r2SCAN predicts that the (131) facet of orthorhombic MnFeB<sub>3</sub> (manganese iron boride) (#63) (remark: on (131), next to B and Fe) has a r2SCAN E<sub>act</sub> for N<sub>2</sub>_ads dissociation of 2.03 eV, a kinetic barrier to dissociative adsorption of N<sub>2</sub> gas with the r2SCAN meta-GGA of 1.69 eV and an energy of the N<sub>2</sub> dissociation transition state with the r2SCAN functional of 1.693 eV.